Computed values

r2SCAN+rVV10 gives Cl8 Ge2 K1 Sc1 in P-1 an in-plane effective electron mass m*e,∥ of 2.5 m_e, a density-of-states mass of conduction electrons of 5.7 m_e, an effective density of states in the conduction band at 300 K of 3.4e+20 cm⁻³, a CB1–CB2 separation of 0.10 eV, a hole mass of 2.4 m_e and an in-plane effective mass of holes of 3.5 m_e.